Calculated properties

formula & space group & system & theory & result \\
\hline
BiPaMoO$_{6}$ & P-31c, trigonal & - & HSE06 & calculated lowest direct bandgap 1.61 eV \\
BaLa$_{2}$Y$_{2}$O$_{7}$ & P4$_{2}$/mnm, tetragonal & - & HSE06 & calculated lowest direct bandgap 5.22 eV; ρ$_{calc}$ 5.96 g/cm³; ΔE vs. competing phases 29 meV atom⁻¹ \\
KBOC (K$_{3}$B$_{6}$O$_{10}$Cl) & R3m, rhombohedral & r²SCAN-relaxed geometry & LAK & calculated lowest direct bandgap 5.98 eV \\
6H hexagonal perovskite Ba$_{3}$SrTa$_{2}$O$_{9}$ & - & - & r2SCAN & calculated lowest direct bandgap 4.69 eV; calculated E$_{gap}$ with SO coupling 4.61 eV \\